Computed values

[DFT (r2SCAN)] ThCr2Si2-type Ni₂PrAs₂(1 0 3), Ni-terminated, with As beneath: specific surface energy = 0.71 J m-2
[DFT (r2SCAN)] intermetallic Sc₂Zn(1 0 0) [I4/mmm], t_film = 8.1 Å: specific surface energy = 1.45 J m-2
[DFT (r2SCAN)] intermetallic NiCuAl(0001) [P3m1], nonmagnetic calculation: specific surface energy = 1.97 J m-2
[r2SCAN+rVV10] Cd₃TeSe₂(0 0 1) [Fdd2]: specific surface energy = 0.52 J m-2
[DFT (r2SCAN)] CuAsS(0 1 0) [Pbcn]: specific surface energy = 0.44 J m-2
[DFT (r2SCAN)] KAsF₆ (potassium hexafluoroarsenate) [R-3m], (10-10) facet, terminated by F (out of 3 F), with 2 F (out of 3 F) and KAs beneath: specific surface energy = 0.14 J m-2
[DFT (r2SCAN)] intermetallic Ni₃Cu₇(0 1 0) [C2/m], t_film = 7.1 Å: specific surface energy = 2.03 J m-2
[DFT (r2SCAN)] intermetallic K₂MgSn(0 1 0) [Cmcm]: specific surface energy = 0.25 J m-2
[DFT (r2SCAN)] scandium aluminum nitride (ScAl₃N₄) [Cm], (0 1 0) facet, ScAl₃N₄-terminated, with ScAl₃N₄ beneath: specific surface energy = 1.87 J m-2
[DFT (r2SCAN)] MnLi₂SiS₄(1 0 0) [I-4]: specific surface energy = 0.66 J m-2
[HSEsol] potassium indium bromide (K₃In₂Br₅) [I4/mmm], (1 1 0) facet, t_film = 13.0 Å (remark: doubtful: it includes the strain energy of another functional's geometry): specific surface energy = 0.09 J m-2
[SOGGA] TiSiSb(1 0 0) [P4/nmm], t_film = 10.8 Å (remark: doubtful: it includes the strain energy of another functional's geometry): specific surface energy = 1.76 J m-2
[DFT-PBEsol] palladium gold oxide (Pd₅Au₂O₈) [P4₁2₁2], (1 1 1) facet: specific surface energy = 1.01 J m-2
[r2SCAN+rVV10] SnCdCuAgSe₄(1 2 3) [I-4]: specific surface energy = 0.58 J m-2
[MACE-MPA-0 (machine-learned potential)] hafnium zirconium nitride (Hf₆Zr₂N) [Fm-3m], (1 1 1) facet, t_film = 5.1 Å: specific surface energy = 1.43 J m-2
[DFT (r2SCAN)] calcium indium nitride (Ca₅In₂N₄) [Cmce], (0 1 0) facet, terminated by a half-occupied layer of Ca, with InN beneath: specific surface energy = 1.09 J m-2
[DFT (r2SCAN)] Fe6IrSi [P4/mmm], (201) surface: specific surface energy = 2.39 J m-2
[DFT (r2SCAN)] Ge₃Sb₄O₁₂(3 2 1) [I-43d] (remark: may be polar): specific surface energy = 0.88 J m-2
[DFT (r2SCAN)] GaBiTeO₆(0001) [P312], terminated by a half-occupied layer of Bi, with 3 O beneath: specific surface energy = 0.77 J m-2
[r2SCAN+rVV10] La₂TeS₂(0001) [P-3m1], S-terminated, with La beneath: specific surface energy = 0.61 J m-2
[DFT (r2SCAN)] intermetallic FeCoAl₂(1 0 0) [P4/mmm]: specific surface energy = 2.14 J m-2
[DFT (r2SCAN)] lanthanum thorium niobium oxide (LaTh₂NbO₈) [I-42m], (1 1 2) facet: specific surface energy = 1.03 J m-2
[PET-OMat-S+D3(BJ) (machine-learned potential)] mercury zinc sulfide (Hg₂Zn₃S₅) [Imm2], (1 0 0) facet, t_film = 3.9 Å: specific surface energy = 0.43 J m-2
[DFT (r2SCAN)] W₂HfBaK₂O₉(01-11) [P3m1], alt. termination: specific surface energy = 1.11 J m-2
[r2SCAN+rVV10] GeBr₂F₁₀(0 0 1) [P2₁/c], terminated by a half-occupied layer of F, with a half-occupied layer of F, Br, F, F, a half-occupied layer of F, F, Ge, F, a half-occupied layer of F and F beneath: specific surface energy = 0.17 J m-2
[DFT (r2SCAN)] WSiO₅(1 0 1) [Pnma]: specific surface energy = 1.16 J m-2
[r2SCAN+rVV10] radium tantalum selenide (RaTaSe₃) [P6₃/mmc], (10-10) facet: specific surface energy = 0.41 J m-2
[WC] GaAlAsSb [Pmm2], (100) surface, 6.3 Å film (remark: doubtful: it includes the strain energy of another functional's geometry): specific surface energy = 0.73 J m-2
[r2SCAN+rVV10] calcium tin sulfide (Ca₂SnS₄) [Pnma], (1 2 1) facet: specific surface energy = 0.65 J m-2
[r2SCAN+rVV10] C10H18Cu2N4O10 [P-1], (01-1) surface, ending in H (out of H2O2) over O (out of NHO), H, half a plane of H, H, N, NH (out of NHO), Cu, HO2 (out of H2O2) and H: specific surface energy = 0.23 J m-2
[DFT (r2SCAN)] intermetallic SrIrGa₃(1 0 3) [I4mm]: specific surface energy = 1.02 J m-2
[DFT (r2SCAN)] PtN₂ (platinum pernitride) [Pa-3], (3 0 2) facet (remark: perhaps lowered by a distortion): specific surface energy = 2.44 J m-2